NaH₂AsO₄·H₂O(100) surface (P2₁/m) (terminated by a half-occupied layer of Na, with 2 O beneath, from the bulk band edges) was studied in r²SCAN+rVV10, where its surface ionization energy equals 6.7 eV.
A freestanding sheet of NpO₅Se was studied in PBEsol, where its ionization energy equals 5.6 eV.
Within TASK, magnesium sulfate(100) surface (I4₁/amd) (film thickness 9.9 Å) is found to have a surface ionization energy of 8.2 eV.
Within HSE06, O₂RbYb(10-14) surface (R-3m) (O-terminated, with RbYb beneath, from the bulk band edges) is found to have a surface ionization energy of 4.3 eV.
The (001) surface of Sr2Ti6O13 (C2/m) (ending in O over Ti (out of SrTi) and O, from the bulk band edges) was studied in HSE06, where its surface ionization energy equals 3.3 eV.
The (10-11) surface of GdH3 (P-3c1) (ending in 2 H over H and Gd, from the bulk band edges) was studied in r2SCAN, where its surface ionization energy equals 4.3 eV.
Within r²SCAN+rVV10, ordered Hg₀.₅Cd₀.₅Te(100) surface (Pbam) is found to have a surface ionization energy of 5.4 eV.
Within r2SCAN, ordered Ge₀.₁₂₅Si₀.₈₇₅(110) surface (P-43m) (GeSi₃-terminated, with 4 Si beneath, from the bulk band edges) is found to have a surface ionization energy of 5.2 eV.
Within HSE06, CsSmTe₃Zn(001) surface (Cmcm) (terminated by a half-occupied layer of CsZnTe, with Te beneath, from the bulk band edges) (remark: 4f levels left out) is found to have a surface ionization energy of 4.8 eV.
Within r2SCAN, In₄O₁₂Sn₃(20-1) surface (P1) (terminated by 2 O, with 2 O and O beneath, from the bulk band edges) is found to have a surface ionization energy of 7.4 eV.
The (100) surface of C30H28Co2N6O10 (P-1) (ending in H (out of CH2) over HO (out of C2H3O), O, H (out of CoHO), CoO (out of CoHO), CH, H, CHNO, CN, CH, C2H2 (out of C2H3O), C, C, CHNO, CH2, CH (out of CH2) and 2 C, from the bulk band edges) was studied in HSE06, where its surface ionization energy equals 5.7 eV.
Within HSE06, Ba₂LaO₆Sb(10-11) surface (R-3) (terminated by a half-occupied layer of La, with O beneath, from the bulk band edges) is found to have a surface ionization energy of 3.9 eV.
Within r²SCAN+rVV10, the (001) surface of Ba3Zr2S7 (I4/mmm) (ending in S over Ba, from the bulk band edges) is found to have a surface ionization energy of 4.5 eV.